DFT results

According to DFT-r2SCAN, LaCoGa2 (Cmcm) has a zz component of the La electric-field-gradient tensor in its principal axis system of 6.96 ×10²¹ V/m², an EFG asymmetry parameter η at the La site of 0.70, a magnitude of e²qQ/h at the La site of 34.7 MHz, a highest-frequency La NQR line of 7.04 MHz, a zz component of the Co electric-field-gradient tensor in its principal axis system of 7.20 ×10²¹ V/m² and an EFG asymmetry parameter η at the Co site of 0.34.
At the r2SCAN+rVV10 shifted to the HSE06 gap level, C14H10Cl2O2 (P-1) shows a 589 nm refractive index for polarization 37° off the c-axis of 1.62, a n (λ = 589 nm, E at 30° to b) of 1.93 and a refractive index at 589 nm for light polarized at 26° to a of 2.02.